Calculated properties

LiZr2Cd5 (I4/mmm)
functional: r²SCAN
mean Bader basin volume (Li): 3.8 Å³
mean Bader basin volume (Zr): 18.5 Å³
mean Bader basin volume (Cd): 24.5 Å³

CuRhSi2Sr (#119)
functional: r²SCAN
electrons per atom (filled shells, Rh 4d): 8.5
band centre from the Fermi level (filled shells, Rh 4d): -2.97 eV
electrons per atom (filled shells, Cu 3d): 9.7
band centre from the Fermi level (filled shells, Cu 3d): -3.67 eV
electrons per atom (filled shells, Si 3p): 3.2
band centre from the Fermi level (filled shells, Si 3p): -3.19 eV